1. Mg5S3SeTe (R3m, #160): r2SCAN meta-GGA V/N 25 Å³ per atom
2. Cs5AsS4Cl2 (Amm2): HSE06 hybrid DFT theoretical energy band gap 3.4 eV
3. Sc2Ru3In (P-3m1, #164): r2SCAN meta-GGA B_0 163 GPa
4. MgF2(110)/HfSe2(0001) interface: r²SCAN+rVV10 with HSE06 band edges band offset VBM(MgF2) − VBM(HfSe2) -5.62 eV, band offset CBM(MgF2) − CBM(HfSe2) 3.01 eV